Simulation summary

Li5(B2H7)2(BH4)3 (space group P21/c, No. 14)
functional: r2SCAN meta-GGA
unit-cell volume (152 atoms): 1248 Å³